Computed values

Task: estimate the r²SCAN+rVV10 with HSE06 band edges result for a MoSTe/PtSSe heterobilayer (remark: this method failed a lab check: barrier for holes).
Answer: valence-band offset (PtSSe minus MoSTe) -1.17 eV

Task: estimate the r²SCAN+rVV10 with HSE06 band edges result for a PtSeS/PdSe2 heterobilayer (remark: this method failed a lab check: barrier for holes).
Answer: valence-band offset (PdSe2 minus PtSeS) 0.585 eV

Task: estimate the r²SCAN+rVV10 with HSE06 band edges result for LaOBr on Mo0.75W0.25Te2 (remark: this method failed a lab check: barrier for holes).
Answer: valence-band offset (Mo0.75W0.25Te2 minus LaOBr) 2.94 eV

Task: estimate the r²SCAN+rVV10 with HSE06 band edges result for a PtS2/BiBrTe heterobilayer (remark: this method failed a lab check: barrier for holes).
Answer: valence-band offset (BiBrTe minus PtS2) 0.899 eV

Task: estimate the r²SCAN+rVV10 with HSE06 band edges result for a MoxW1−xTe2 (x = 0.5)/ZrSeS heterobilayer (remark: unreliable, as it has next to no gap; this method failed a lab check: barrier for holes).
Answer: valence-band offset (ZrSeS minus Mo0.5W0.5Te2) -1.202 eV

Q: What does r²SCAN+rVV10 with HSE06 band edges give for a ZrNBr/PtSSe heterobilayer (remark: this method failed a lab check: barrier for holes)?
A: The valence-band offset (PtSSe minus ZrNBr) is 1.025 eV.